compound; symmetry; theory; remark; result
CaPt2Zn3; P6/mmm; DFT-LDA; -; unit cell volume (6 atoms) 98.59 Å³
Ge2SiS4; #14; r²SCAN+rVV10; -; cell volume V (Z = 4) 651.6 Å³
GdIrO3; Pnma; r²SCAN; -; conventional cell volume (40 atoms) 468.0 Å³
Sr7Ti6Ir2VO24; P1; HSE; -; "volume of the conventional unit cell 473.6 Å³; number of formula units Z 1; volume per atom 11.84 Å³"
La4CaSi3O13; #147; r²SCAN+rVV10; -; "cell volume (Z = 2) 572.0 Å³; volume per atom 13.62 Å³"
rutile vanadium dioxide; #136; GGA-PBE; -; "unit cell volume 59.63 Å³; number of formula units Z 2"
SrCaTi2O6; Pmc21; HSE; -; "volume of the conventional unit cell 230.6 Å³; number of formula units Z 2; volume per atom 11.53 Å³"
MnAl; Pm-3m; DFT-LDA; -; "volume of the unit cell (2 atoms) 23.93 Å³; volume per atom 11.96 Å³"
Ga4Ca; #139; r²SCAN; -; unit cell volume (Z = 2) 198.6 Å³
Mg4SiTe2; #156; r²SCAN+rVV10; -; "volume of the conventional unit cell 198.9 Å³; number of atoms in the cell 7"
FeOCl (iron oxychloride); #59; B3LYP; it relaxed far from the starting structure; unit cell volume (6 atoms) 140.3 Å³
Ga3BN3P; #156; HSE; -; "unit cell volume 92.50 Å³; number of atoms in the cell 8"
Li2GeSiO5; #8; r²SCAN+rVV10; -; "cell volume 241.4 Å³; number of atoms in the cell 18"
L21 AlHfPd2; -; r²SCAN; -; "conventional cell volume (Z = 4) 260.8 Å³; volume per atom 16.30 Å³"
GaSbO4 (gallium antimonate); #152; SevenNet-l3i5 (machine-learned potential); -; "cell volume V (18 atoms) 294.8 Å³; volume per atom 16.38 Å³"
ZnAuCdPd2; #63; HSE12s; -; "volume of the unit cell (Z = 4) 322.2 Å³; volume per atom 16.11 Å³"
Ga2Li2ScCa; #164; GGA-PBEsol; -; "unit cell volume (6 atoms) 120.8 Å³; volume per atom 20.13 Å³"
CuIrWV; #47; HSE; -; cell volume V (Z = 1) 54.11 Å³
SnVS4; #164; PBE+D3(BJ); -; "unit cell volume 117.7 Å³; number of atoms in the cell 6; volume per atom 19.61 Å³"
Ni2In3; P-3m1; r²SCAN; -; cell volume V (5 atoms) 88.00 Å³
Zr3MgN4; #139; r²SCAN+D3(BJ); -; "conventional cell volume 184.7 Å³; number of atoms in the cell 16; volume per atom 11.55 Å³"
Ga7P2Sb5; #160; PET-MAD-S 1.6+D3(BJ) (machine-learned potential); -; cell volume V (hexagonal axes, 42 atoms) 1089 Å³
ordered Hf0.875Ti0.125O2; #2; r²SCAN; -; "unit cell volume 543.8 Å³; number of atoms in the cell 48"
stannite HgCu2GeS4; -; GGA-PBEsol; -; "cell volume (16 atoms) 311.4 Å³; volume per atom 19.46 Å³"